Simulation summary

## Zr3Rh2 (P4/mmm)
DFT-r2SCAN results
density of electronic states at εF: 0.76 per eV per atom

## CaAgAuSn (F-43m)
DFT-r2SCAN results
density of electronic states at εF: 0.26 per eV per atom

## Ba3Sn11 (Immm)
DFT-r2SCAN results
density of electronic states at εF: 0.50 per eV per atom

## Ca-Pd-Ag compound CaPdAg2 (Cmcm, no. 63)
DFT-r2SCAN results
density of electronic states at εF: 0.34 per eV per atom

## Mn2Y2B2C (C2/m, no. 12)
DFT-r2SCAN results
density of electronic states at εF: 0.44 per eV per atom

## Zr-Nb-W compound ZrNbW14 (Cmmm, no. 65)
DFT-r2SCAN results
density of electronic states at εF: 0.37 per eV per atom

## BaV7O9 (P4/mmm)
r2SCAN+U results
density of electronic states at εF: 0.13 per eV per atom

## BaNi3Sb2 (C2/m)
DFT-r2SCAN results
density of electronic states at εF: 0.60 per eV per atom